{"formula": "stillwellite-type BaBPO₅", "xc": "r2SCAN", "piezoelectric stress coefficient e_33 maximized over crystal orientation [C/m²]": 0.10, "largest longitudinal piezoelectric modulus d [pC/N]": 1.4, "highest piezoelectric d constant for shear deformation [pC/N]": 5.2, "hydrostatic piezoelectric strain coefficient (magnitude) [pC/N]": 0.0, "max. longitudinal piezo voltage constant g [mV m/N]": 19.5, "maximum piezoelectric coupling k² for the thickness mode [%]": 0.1}
{"formula": "triclinic MnTa₃(PO₄)₆", "sg": "P1", "xc": "r²SCAN+U and HSE06", "piezoelectric stress coefficient e_33 maximized over crystal orientation [C/m²]": 0.44, "hydrostatic piezoelectric strain coefficient (magnitude) [pC/N]": 1.0, "maximum piezoelectric coupling k² for the thickness mode [%]": 2.1, "max. e31,f (clamped film) [C/m²]": 0.96}
{"formula": "orthorhombic Al₂SnO₄", "sg": "Ama2", "xc": "r2SCAN", "piezoelectric stress coefficient e_33 maximized over crystal orientation [C/m²]": 0.96, "largest longitudinal piezoelectric modulus d [pC/N]": 22.8, "highest piezoelectric d constant for shear deformation [pC/N]": 52.0, "hydrostatic piezoelectric strain coefficient (magnitude) [pC/N]": 9.8, "max. longitudinal piezo voltage constant g [mV m/N]": 226, "maximum piezoelectric coupling k² for the thickness mode [%]": 12.5}
{"formula": "BaMnMoO6", "sg": "P312", "xc": "r²SCAN+U and HSE06", "piezoelectric stress coefficient e_33 maximized over crystal orientation [C/m²]": 0.08, "largest longitudinal piezoelectric modulus d [pC/N]": 2.2, "highest piezoelectric d constant for shear deformation [pC/N]": 8.9, "hydrostatic piezoelectric strain coefficient (magnitude) [pC/N]": 0.0, "max. longitudinal piezo voltage constant g [mV m/N]": 11.8, "maximum piezoelectric coupling k² for the thickness mode [%]": 0.0}
{"formula": "tetragonal CdIn₂SiAs₄", "sg": "I4̄2m", "xc": "r²SCAN+rVV10 and r²SCAN", "piezoelectric stress coefficient e_33 maximized over crystal orientation [C/m²]": 0.03, "largest longitudinal piezoelectric modulus d [pC/N]": 0.4, "highest piezoelectric d constant for shear deformation [pC/N]": 1.9, "hydrostatic piezoelectric strain coefficient (magnitude) [pC/N]": 0.0, "max. longitudinal piezo voltage constant g [mV m/N]": 2.7, "maximum piezoelectric coupling k² for the thickness mode [%]": 0.0}
{"formula": "orthorhombic SeS", "sg": "P2₁2₁2₁", "xc": "r²SCAN+rVV10 and r²SCAN", "piezoelectric stress coefficient e_33 maximized over crystal orientation [C/m²]": 0.02, "largest longitudinal piezoelectric modulus d [pC/N]": 1.3, "highest piezoelectric d constant for shear deformation [pC/N]": 4.4, "hydrostatic piezoelectric strain coefficient (magnitude) [pC/N]": 0.0, "max. longitudinal piezo voltage constant g [mV m/N]": 20.8, "maximum piezoelectric coupling k² for the thickness mode [%]": 0.0}
{"formula": "hexagonal Al₅C₃N", "sg": "P6₃mc", "xc": "r2SCAN", "piezoelectric stress coefficient e_33 maximized over crystal orientation [C/m²]": 0.49, "largest longitudinal piezoelectric modulus d [pC/N]": 1.3, "highest piezoelectric d constant for shear deformation [pC/N]": 1.3, "hydrostatic piezoelectric strain coefficient (magnitude) [pC/N]": 0.7, "max. longitudinal piezo voltage constant g [mV m/N]": 10.4, "maximum piezoelectric coupling k² for the thickness mode [%]": 0.5}
{"formula": "cristobalite-type BPO₄", "xc": "r2SCAN", "piezoelectric stress coefficient e_33 maximized over crystal orientation [C/m²]": 0.26, "largest longitudinal piezoelectric modulus d [pC/N]": 1.8, "highest piezoelectric d constant for shear deformation [pC/N]": 5.5, "hydrostatic piezoelectric strain coefficient (magnitude) [pC/N]": 0.0, "max. longitudinal piezo voltage constant g [mV m/N]": 40.9, "maximum piezoelectric coupling k² for the thickness mode [%]": 0.9}